Within r²SCAN, YZr₂Cu₉ in R3̄m is found to have a magnetic moment per formula unit of 0.00 μB. Hf₂SnV₅S₁₂ in P1̄ was studied in r²SCAN (remark: the magnetic order is undecided), where its net moment equals 0.00 μB per formula unit. P₂O₅ in I2₁3 was studied in r²SCAN, where its net magnetic moment equals 0.00 μB/formula unit. Within r2SCAN+rVV10, PbSO₄ in Pmn2₁ is found to have a net moment per formula unit of 0.00 μB. high-temperature BaSiO₃ was studied in r²SCAN, where its magnetic moment per formula unit equals 0.00 μB. Within r²SCAN, Li₄AlOsO₆ in C2 is found to have a magnetic moment of 0.00 μB/formula unit. Within r2SCAN+rVV10, NaCeAgSe₃ in P2₁/m is found to have a magnetic moment of 0.00 μB per formula unit. Within r²SCAN, La₅Ga₃ in I4/mcm is found to have a total spin moment of 0.37 μB/formula unit. Sn₂CoNi₉ in P4/mmm was studied in GGA-PBEsol (remark: another spin order may be lower), where its net magnetic moment equals 4.58 μB/formula unit. U₂SbN₂ in P3̄m1 was studied in GGA-PBEsol (remark: another spin order may be lower), where its net magnetic moment per formula unit equals 2.85 μB. Within r²SCAN, Sc₂RhSn₆ in Cmmm is found to have a net moment of 0.00 μB/formula unit. NaNiMnO₄ in Imma was studied in PBE+U (remark: another spin order may be lower), where its magnetic moment equals 4.00 μB per formula unit. Within GGA-PBE, zincblende HgS is found to have a total spin moment per formula unit of 0.00 μB. Within r2SCAN+rVV10, ZrRuP₂ in C2/m is found to have a magnetic moment of 0.00 μB per formula unit. Within HSE, ZnBeGeSiN4 in Pmc21 is found to have a magnetic moment of 0.00 μB per formula unit. Within r2SCAN0, gamma TiAl (remark: in its own antiferromagnetic order) is found to have a net moment of 0.00 μB per formula unit. Na₃LaSb₂ in P2₁/m was studied in r2SCAN+rVV10, where its magnetic moment per formula unit equals 0.00 μB. Within r²SCAN, PmInSe₂ in R3̄m (remark: 4f moments left out) is found to have a total magnetic moment per formula unit of 0.00 μB. Li₈YMg₄₈Sc₇O₆₄ in I4/mmm was studied in r²SCAN, where its total spin moment per formula unit equals 0.00 μB. Within r2SCAN+D3(BJ)-ATM, Sr₄Ti₄O₁₁ in Pmm2 is found to have a total spin moment of 1.86 μB per formula unit. Within r2SCAN+rVV10, KTiF₃ in I4/mcm (remark: the magnetic order is undecided) is found to have a total spin moment of 0.00 μB/formula unit. Within GGA-PBE, cubic CrN (remark: not the ground state) is found to have a total spin moment per formula unit of 2.45 μB. Zn4B6O13 in I-43m was studied in r²SCAN, where its total magnetic moment equals 0.00 μB/formula unit. TlInTe in P2₁/c was studied in r2SCAN+rVV10, where its total spin moment equals 0.00 μB/formula unit.